DFT results

CdHg₃SeS₃ (space group R3m) / PBE0-1/3 (remark: doubtful: it includes the strain energy of another functional's geometry) / energy of mixing ΔE_mix (reference states: CdHg₃Se₄ and CdHg₃S₄, both in space group P4̄3m) 4.360 meV/atom